Simulation summary

r2SCAN + SOC run on Li5AlO4 (Pbca) finished: energy separation of the spin-split valence bands = 0.00 meV, valence-band spin-splitting constant = 0.00 eV Å, energy separation of the spin-split conduction bands = 0.00 meV, conduction band spin splitting parameter αc = 0.00 eV Å
r2SCAN + SOC run on In2TeS2 (I4_1md) finished: energy separation of the spin-split valence bands = 0.00 meV, energy separation of the spin-split conduction bands = 17 meV, conduction band spin splitting parameter αc = 0.50 eV Å
r2SCAN + SOC run on C13H18O2 (P-1) finished: energy separation of the spin-split valence bands = 0.00 meV, valence-band spin-splitting constant = 0.00 eV Å, energy separation of the spin-split conduction bands = 0.00 meV, conduction band spin splitting parameter αc = 0.00 eV Å
r2SCAN + SOC run on Cd8Te7Se (F-43m) finished: energy separation of the spin-split valence bands = 0.00 meV, energy separation of the spin-split conduction bands = 0.00 meV
r2SCAN + SOC run on YAgSnS3 (C2/m) finished: energy separation of the spin-split valence bands = 0.00 meV, valence-band spin-splitting constant = 0.00 eV Å, energy separation of the spin-split conduction bands = 0.00 meV, conduction band spin splitting parameter αc = 0.00 eV Å
r2SCAN + SOC run on C6H4BO2Br (C2/c) finished: energy separation of the spin-split valence bands = 0.00 meV, valence-band spin-splitting constant = 0.00 eV Å, energy separation of the spin-split conduction bands = 0.00 meV, conduction band spin splitting parameter αc = 0.00 eV Å
r2SCAN + SOC run on C18H14BrNO2S (P-1) finished: energy separation of the spin-split valence bands = 0.00 meV, valence-band spin-splitting constant = 0.00 eV Å, energy separation of the spin-split conduction bands = 0.00 meV, conduction band spin splitting parameter αc = 0.00 eV Å
r2SCAN + SOC run on alpha-zinc borate phosphate finished: energy separation of the spin-split valence bands = 0.00 meV, energy separation of the spin-split conduction bands = 0.00 meV